DFT results

1. rhombohedral Ca$_{2}$Mg$_{3}$In (R-3m): r2SCAN states at the Fermi level per eV per atom of its element (Ca 3d) 0.74, states at the Fermi level per eV per atom of its element (In 5s) 0.050, states at the Fermi level per eV per atom of its element (In 5p) 0.54
2. tetragonal CsAgCaH$_{4}$ (I4mm): PBEsol+D3(BJ) volume 17.6 Å³/atom
3. Pmmn RuB2(100) on Im-3m Nb(111): r2SCAN+rVV10 work of separation 4.43 J/m², shortest distance across 2.36 Å, contact potential 1.26 eV
4. orthorhombic Sn$_{2}$(BF$_{4}$)F$_{3}$ (Pnma): r2SCAN and r2SCAN+rVV10 static dielectric constant 13.0
5. rhombohedral MnHfO$_{3}$ (R-3): mBEEF magnetic moment 0.00 μB/atom
6. bcc W(110)/double perovskite Ca$_{3}$WO$_{6}$(001) stack, fit 3: r2SCAN+rVV10 (remark: this method failed a lab check: work of separation) work of separation 1.86 J/m²
7. monoclinic Cs$_{6}$ICl$_{5}$ (C2/m): r2SCAN+rVV10 shifted to the HSE06 gap refractive index at long wavelengths 1.61, electronic permittivity 2.59, refractive index at 589 nm 1.63, birefringence at long wavelengths 0.001, birefringence at 589 nm 0.001, Abbe number 40
8. rhombohedral iridium trifluoride (R-3c), vanadium substituting for Ir, at the allowed chemical potentials that minimize its formation energy: r2SCAN with HSE06 band edges (remark: further charges may be stable) formation energy with Fermi level at valence band top (charge -1) 2.84 eV
9. (100) tetragonal BaCuSi surface (P4/nmm), thickness t = 10.4 Å: r2SCAN+SOC density of states within about 0.2 eV of the Fermi level 0.438 states/eV per atom
10. Ni2MnRhO6 (R3): r2SCAN+U elastic constant (C15) 11.4 GPa
11. TiCr2SiB4 (Pmmm), (111) surface: r2SCAN surface energy 2.31 J/m2
12. orthorhombic Rb$_{3}$VOSe$_{3}$ (Pnma): G0W0 with spin-orbit coupling calculated band gap 3.30 eV
13. monoclinic Y$_{6}$As$_{2}$TeSe$_{3}$ (C2/m): r2SCAN+rVV10 interband ε2 (3 eV) 3.9, interband ε2 (5 eV) 8.2
14. trigonal WMo$_{2}$Se$_{2}$S$_{4}$ (P3m1): r2SCAN (remark: signs depend on the cell's orientation) second-harmonic coefficient (d22) -13.7 pm/V, second-harmonic coefficient (d31) 2.45 pm/V, second-harmonic coefficient (d33) 1.09 pm/V
15. Ca5Si2N6 (C2/m), N on Si's site, site 4i at 0.35 0 0.93: HSE06 (remark: further charges may be stable) transition level above valence band (+1/-1) 1.71 eV, transition level below conduction band (+1/-1) 2.01 eV, transition level above valence band (-1/-3) 2.58 eV, transition level below conduction band (-1/-3) 1.14 eV
16. tetragonal Al$_{3}$PSb$_{2}$ (I-4m2), (110) plane strained biaxially by +0.5%: HSE06 calculated band gap 1.45 eV